DFT results

| crystal | space group | theory | static dielectric constant |
|---|---|---|---|
| MgCd2ZnTe4 | I-4 | r2SCAN and r2SCAN+rVV10 | 9.6 |